Calculated properties

According to DFT-HSE06, Mn₂Ag₂MgO₆ (R3̄, no. 148) has a total spin moment of 6.00 μB/formula unit.

At the DFT-r2SCAN level, CrBa₂N₃ (P1̄, no. 2) shows a total spin moment of 0.00 μB/formula unit.

At the HSE12s level, NiPt₄Mn₄ (I4/mmm, no. 139) (remark: not the ground state) shows a total spin moment of 18.95 μB/formula unit.

At the DFT-r2SCAN level, Fe₅TmB₂ (Immm, no. 71) (remark: 4f moments left out) shows a total spin moment of 10.61 μB/formula unit.